DFT results

Calculations on Nb1 Ru5 Sc2 Si2 [P4/mbm] with r²SCAN yield a volume-specific absorption cross-section σ_abs/V of a small sphere in H₂O (400–700 nm) of 7.4 μm²/μm³ and a volume-specific absorption cross-section σ_abs/V of a small sphere in H₂O (700–1350 nm) of 3.1 μm²/μm³.
Calculations on Ba1 Rh1 [R-3m] with r²SCAN+rVV10 yield a volume-specific absorption cross-section σ_abs/V of a small sphere in H₂O (400–700 nm) of 16 μm²/μm³ and a volume-specific absorption cross-section σ_abs/V of a small sphere in H₂O (700–1350 nm) of 6.9 μm²/μm³.
With r²SCAN, we obtain for Ge1 Pt3 [Imma] a volume-specific absorption cross-section σ_abs/V of a small sphere in H₂O (400–700 nm) of 10 μm²/μm³ and a volume-specific absorption cross-section σ_abs/V of a small sphere in H₂O (700–1350 nm) of 2.8 μm²/μm³.
Calculations on Rh8 Ta1 [I4/mmm] with r²SCAN yield a volume-specific absorption cross-section σ_abs/V of a small sphere in H₂O (400–700 nm) of 9.0 μm²/μm³ and a volume-specific absorption cross-section σ_abs/V of a small sphere in H₂O (700–1350 nm) of 2.1 μm²/μm³.